- HfWO4 [P-1]: r²SCAN conventional cell volume 138.6 Å³, number of atoms in the cell 12, volume per atom 11.55 Å³
- GeSeTe [C2/m]: rVV10 conventional cell volume 358.6 Å³, number of atoms in the cell 12
- AlAgSTe [I2_12_12_1]: r²SCAN conventional cell volume 409.5 Å³, number of formula units Z 4
- ReBaO3 [P6_3/mmc]: GGA-PBEsol conventional cell volume 147.4 Å³, number of atoms in the cell 10, volume per atom 14.74 Å³
- GaLu2Mg [Fm-3m]: MACE-MPA-0 (machine-learned potential) conventional cell volume 370.6 Å³, number of formula units Z 4
- Tl2O [R-3m]: MACE-MPA-0+D3(BJ) (machine-learned potential) conventional cell volume (hexagonal axes) 441.0 Å³, number of formula units Z 6, volume per atom 24.50 Å³
- DyNi9Au2 [P63/mmc]: GGA-PBE conventional cell volume 317.0 Å³, number of atoms in the cell 24
- Hg4MgSTe4 [Imm2]: PBEsol+D3(BJ) conventional cell volume 634.0 Å³, number of formula units Z 2
- BiTb3Na4S8 [R-3m]: r²SCAN conventional cell volume (hexagonal axes, 48 atoms) 1109 Å³
- GePbSi2C3Sn [Pm]: r²SCAN conventional cell volume 127.9 Å³, number of atoms in the cell 8, volume per atom 15.99 Å³
- InLa4RbTe4 [P2/m]: GGA-PBEsol conventional cell volume 710.6 Å³, number of atoms in the cell 20
- rock salt AlSb: rev-vdW-DF2 conventional cell volume (8 atoms) 190.3 Å³, volume per atom 23.78 Å³